DFT results

r2SCAN+rVV10 gives Pm-3m TbMg(111) on P63/mmc Ti2AlC(0001) a work of separation (WoS) of 2.84 J/m², a minimum distance across the interface d_min of 2.87 angstrom and a work function difference (TbMg minus Ti₂AlC) of -1.56 eV. r2SCAN+rVV10 gives Fd-3m HfMo2(111) on Pm-3m MgAu(111) a work of separation (WoS) of 3.47 J/m², a minimum distance across the interface d_min of 2.76 angstrom and a work function difference (HfMo₂ minus MgAu) of 0.374 eV. r2SCAN+rVV10 predicts that Fm-3m LiCl(100) on P63/mmc BN(0001) has a work of separation (WoS) of 0.262 J/m², a minimum distance across the interface d_min of 3.43 angstrom and an interfacial dipole of 0.0893 eV. r2SCAN+rVV10 gives Cmcm LaRh(010) on P6/mmm ThNi2(10-11) a work of separation (WoS) of 1.98 J/m², a minimum distance across the interface d_min of 2.58 angstrom and a work function difference (LaRh minus ThNi₂) of -0.66 eV.